First-principles data

Sc2CuAs in No. 11 | DFT-r2SCAN | electrons per atom (filled shells, As 4p): 4.1 | band centre from the Fermi level (filled shells, As 4p): -3.77 eV
BaIrPtSe6 in No. 149 | DFT-r2SCAN | density: 6.382 g/cm³ | mean distance to the nearest neighbour: 2.554 Å | lattice constant a: 6.386 Å | lattice constant c: 7.355 Å | mean distance from the Se site to its 2 nearest neighbours: 2.468 Å